Calculated properties

Hf9Pd11 [#87] was studied in r2SCAN meta-GGA, where its density of states within about 0.4 eV of the Fermi level equals 0.640 states/eV per atom.
In the lab, B (phase not stated) shows a longitudinal speed of sound of 13.9 km/s, a transverse speed of sound of 9 km/s and a Debye temperature of 1220 K (calorimetric, Debye fit near T = 0.3 theta). α-elemental boron [#166] was studied in r2SCAN meta-GGA, where its bulk over shear modulus equals 1.02, its longitudinal sound speed equals 14.1 km/s, its transverse sound speed equals 9.20 km/s, its mean sound speed equals 10.1 km/s, its Debye temperature equals 1553 K and its minimum lattice thermal conductivity equals 4.8 W/(m K).
Within r2SCAN meta-GGA, Ti2Pd4Zn3 [#12] is found to have a colour CIELAB (L*) of 78, a colour CIELAB (a*) of 1, a colour CIELAB (b*) of 2 and a colour CIELAB (C*) of 2.
Within r2SCAN meta-GGA, Y2ZrPt2 [P4/mbm] is found to have a states at the Fermi level per eV per atom of its element (Y 4d) of 0.94, a states at the Fermi level per eV per atom of its element (Zr 4d) of 1.59 and a states at the Fermi level per eV per atom of its element (Pt 5d) of 0.21.
KCu2OsBr8 [#2] was studied in r2SCAN+rVV10, where its electron density of states mass equals 2.9 m_e, its effective density of conduction states at 300 K equals 1.3e+20 per cm³, its distance to the next conduction band of its spin equals 0.14 eV, its hole mass equals 4.9 m_e, its hole density of states mass equals 8.2 m_e and its effective density of valence states at 300 K equals 5.9e+20 per cm³.
In4S5 [#164] was studied in DFT (PBEsol), where its shear modulus equals 14 GPa and its Young's modulus equals 36 GPa.
MgMn3Se2Te2 [#156] (on the lattice of MgZn3Se2Te2) was studied in r2SCAN meta-GGA, where its largest spin moment on one atom equals 4.467 μB.
Within SOGGA, Zr7P4 [P-1] is found to have a density of states within about 0.4 eV of the Fermi level of 0.693 states/eV per atom.